Computed values

C10H10Br2O2 in Cc by r2SCAN+rVV10 => G-modulus 4.6 GPa, Young's modulus 12.3 GPa, negative ratio of transverse to axial strain 0.33, density 2.07 g/cm^3, B 11.1 GPa, universal elastic anisotropy (AU) 3.1